## SrPdZn2Sn [Imm2]
DFT (r2SCAN) results
plasma frequency: 4.80 eV
rms Fermi velocity: 7.30 ×10⁵ m/s
resistivity times mean free path: 17.1 ×10⁻¹⁶ Ω m²
lowest plasma frequency: 4.56 eV
highest plasma frequency: 4.94 eV
resistivity times mean free path along best axis: 15.6 ×10⁻¹⁶ Ω m²

## FeCu4Al5 [P4/mmm]
DFT (r2SCAN) results
plasma frequency: 5.03 eV
rms Fermi velocity: 8.01 ×10⁵ m/s
resistivity times mean free path: 17.1 ×10⁻¹⁶ Ω m²
lowest plasma frequency: 2.78 eV
highest plasma frequency: 5.83 eV
resistivity times mean free path along best axis: 13.3 ×10⁻¹⁶ Ω m²